First-principles data

compound & space group & theory & result \\
\hline
Cr$_{2}$Mn$_{3}$Si$_{3}$O$_{12}$ garnet & - & r²SCAN+U and HSE06 & electronic dielectric constant 3.64; ionic part of the relative permittivity 9.03; refr. index 1.91; birefringence Δn 0.000; electronic zero-frequency reflectivity R(0) 0.098; electronic dipole polarizability 22.8 Å³ per formula unit \\
monoclinic CuO$_{2}$F$_{2}$ & C2/m & r²SCAN+rVV10 & Pugh's ratio B/G 2.05; longitudinal acoustic velocity 3.33 km s⁻¹; transverse elastic wave velocity v$_{t}$ 1.81 km s⁻¹; average elastic wave velocity v$_{m}$ 2.02 km s⁻¹; Θ$_{D}$ 255 K; lower limit of lattice thermal conductivity 0.70 W m-1 K-1 \\